{"compound": "B2 Be1 C2", "space_group": "Pmmn", "method": "DFT (r2SCAN)", "vibrational entropy at 50 K [J/(mol K)]": 0.5, "vibrational entropy at 100 K [J/(mol K)]": 2.5, "vibrational entropy at 200 K [J/(mol K)]": 14.5, "vibrational entropy at 298 K [J/(mol K)]": 32.0, "vibrational entropy at 600 K [J/(mol K)]": 85.0, "vibrational entropy at 1000 K [J/(mol K)]": 138.5}
{"compound": "Cd1 Hg2 Mg1 S4", "space_group": "I-42m", "method": "r²SCAN+rVV10", "vibrational entropy at 50 K [J/(mol K)]": 66.4, "vibrational entropy at 100 K [J/(mol K)]": 130.4, "vibrational entropy at 200 K [J/(mol K)]": 230.4, "vibrational entropy at 298 K [J/(mol K)]": 300.8, "vibrational entropy at 600 K [J/(mol K)]": 433.6, "vibrational entropy at 1000 K [J/(mol K)]": 534.4}
{"compound": "As1 Ca1 Sb1 Sr1 Zn1", "space_group": "Cmc2_1", "method": "r²SCAN+rVV10", "vibrational entropy at 50 K [J/(mol K)]": 24.5, "vibrational entropy at 100 K [J/(mol K)]": 73.5, "vibrational entropy at 200 K [J/(mol K)]": 146.0, "vibrational entropy at 298 K [J/(mol K)]": 193.0, "vibrational entropy at 600 K [J/(mol K)]": 278.0, "vibrational entropy at 1000 K [J/(mol K)]": 341.5}
{"compound": "Al3 In1 Te4", "space_group": "P6_3mc", "method": "r²SCAN+rVV10", "vibrational entropy at 50 K [J/(mol K)]": 57.6, "vibrational entropy at 100 K [J/(mol K)]": 129.6, "vibrational entropy at 200 K [J/(mol K)]": 235.2, "vibrational entropy at 298 K [J/(mol K)]": 306.4, "vibrational entropy at 600 K [J/(mol K)]": 440.8, "vibrational entropy at 1000 K [J/(mol K)]": 541.6}